DFT results

With DFT (r2SCAN), we obtain for Hf₃TiPd₂ (space group #99) a shear modulus of 57.7 GPa, a Young modulus of 153 GPa, a Poisson coefficient of 0.32, a ρ_calc of 11.9 g/cm3, a bulk modulus of elasticity of 144 GPa and a universal elastic anisotropy index of 0.98.

With DFT (r2SCAN), we obtain for TaCr₄Ga (space group #216) a Fermi-level DOS including spin-orbit effects of 0.40 per eV per atom.